Simulation summary

Calculations on an interstitial hydrogen atom paired with a substitutional silicon impurity at the boron site in c-BN with DFT-HSE06 yield a total spin moment for q = +2 of 0 Bohr magnetons and a total spin moment for q = 0 of 0 Bohr magnetons.
Calculations on TaC2H6SeCl5 [Cmc21, #36] with r²SCAN+rVV10 yield a calculated energy band gap of 2.5 eV.
Calculations on SnSrSiO5 [C2/c, #15] (for T = 600 K) with DFT-r2SCAN yield a force from third-order IFCs as % of that from second-order IFCs at classical thermal displacements of 20, a four-phonon scattering as a percentage of all scattering of heat-carrying phonons of 21 and a percentage contribution of tunneling to thermal conductivity of 35.
With DFT-r2SCAN, we obtain for BaSr2In4 [Immm] a volume-normalized absorption cross section of a small nanosphere in water (400–700 nm) of 26 μm²/μm³ and a volume-normalized absorption cross section of a small nanosphere in water (700–1350 nm) of 6.6 μm²/μm³.
Calculations on IrPtZnGa [Pmmm] with DFT-r2SCAN yield a bandgap calculated with spin–orbit coupling (SOC) of 0.00 eV.
Calculations on Np2InCl8 [C2/m, #12] with r²SCAN+rVV10 yield a net spin moment of 0.6 Bohr magnetons per atom.
With DFT-r2SCAN, we obtain for CoSrGe2 [R-3m, #166] a magnitude of C_Q(Co) of 57.7 MHz, a highest ν_NQR(Co) of 12.4 MHz, an electric field gradient V_zz at Ge of 4.55 ×10²¹ V/m², an EFG asymmetry (Ge) of 0.00, a magnitude of C_Q(Ge) of 21.6 MHz and a highest ν_NQR(Ge) of 3.59 MHz.
With DFT-r2SCAN, we obtain for Ru4Ta3Mg [I4/mmm, #139] a resistivity ρ_a at room temperature of 40 uOhm cm and a ρ (I ∥ c) at room temperature of 77 uOhm cm.
With DFT-PBEsol, we obtain for CaLiAs [P-6m2] a calculated energy band gap of 0.2 eV.
With DFT-HSE06, we obtain for the Sc 2p3/2 core level of AlB2-type ScB2 [P6/mmm] a BE relative to E_F of 397.57 eV.
Calculations on TaK2F8 [P-1, #2] with DFT-r2SCAN yield an enthalpy of formation of -3.1 eV per atom.
With DFT-r2SCAN, we obtain for a self-trapped hole in Ca4NiO6 [R-3c] a trapping energy of 0.27 eV, a level position above the VBM of 0.76 eV and an energy cost of the lattice distortion of 0.49 eV.
With r²SCAN0, we obtain for In2SrAs2 [P63/mmc, #194] a calculated energy band gap of 1.1 eV.
Calculations on SrMg3Al2 [C2/m] with DFT-r2SCAN yield a single-crystal elastic constant C11 of 56.2 GPa, a single-crystal elastic constant C12 of 30.7 GPa, a single-crystal elastic constant C13 of 27.8 GPa, a single-crystal elastic constant C22 of 70.1 GPa, a single-crystal elastic constant C23 of 21.5 GPa and a single-crystal elastic constant C33 of 64.2 GPa.
With r²SCAN+rVV10, we obtain for MnRbAs [P4/nmm, #129] (for T = 300 K) a median heat-carrier speed in the most thermally conductive direction of 1.6 km s⁻¹ and a median heat-carrier lifetime in the most thermally conductive direction of 14 ps.
Calculations on CeLiKBr5 [C2/c, #15] with r²SCAN+U shifted to the HSE06 gap yield a direct absorption onset at α = 1 μm⁻¹ of 6.17 eV, a calculated absorption onset relative to the band gap of 1.35 eV, a direct absorption onset at α = 10 μm⁻¹ of 7.08 eV, a direct contribution to the absorption coefficient at 589 nm of 0.00 per μm and an ideal PCE at 0.5 μm absorber thickness (direct transitions only) of 0.0 %.
Calculations on MoSc5 [Cm, #8] with DFT-r2SCAN yield a V/N of 23 Å³/atom.
Calculations on LiMo3O16P3 [P-1, #2] with r²SCAN+U shifted to the HSE06 gap yield a calculated absorption onset relative to the band gap of 0.95 eV, a direct absorption onset at α = 10 μm⁻¹ of 4.48 eV, a direct contribution to the absorption coefficient at 589 nm of 0.00 per μm and an ideal PCE at 0.5 μm absorber thickness (direct transitions only) of 7.2 %.
With DFT-r2SCAN, we obtain for In2Al2P3Bi [Amm2, #38] a V/N of 26 Å³/atom.
With r²SCAN+rVV10, we obtain for Fe2CsS3 [Cmcm, #63] a bulk modulus K of 21 GPa.
With r²SCAN+rVV10 with HSE06 band edges, we obtain for a substitutional tin impurity at the indium site in InKBr4 [Pnna, #52] a full width at half maximum of the emission band at room temperature for hole capture at charge 0 of 0.55 eV.
With DFT-r2SCAN, we obtain for Co74Ge13Sc13 glass (remark: a learned potential made the glass) a harmonic phonon specific heat at 500 K of 0.412 J g⁻¹ K⁻¹ and a harmonic phonon specific heat at 600 K of 0.416 J g⁻¹ K⁻¹.
With r²SCAN + spin-orbit coupling, we obtain for C3H9AsN6O4 [P-1, #2] a r2SCAN-calculated gap including spin-orbit effects of 4.67 eV.
With DFT-r2SCAN, we obtain for Rh2TaTi [P4/mmm, #123] a Ti 3d PDOS at E_F (states/eV/Ti atom) of 1.24, a Ta 5d PDOS at E_F (states/eV/Ta atom) of 0.89 and a Rh 4d PDOS at E_F (states/eV/Rh atom) of 0.37.